DFT (r2SCAN) run on MgCdGe2P4 (space group I-4, #82), temp. 300 K finished: percentage ratio of third-order to harmonic forces under classical thermal sampling = 17, percentage contribution of four-phonon processes to the scattering of heat-carrying phonons = 9, percentage contribution of tunneling to thermal conductivity = 1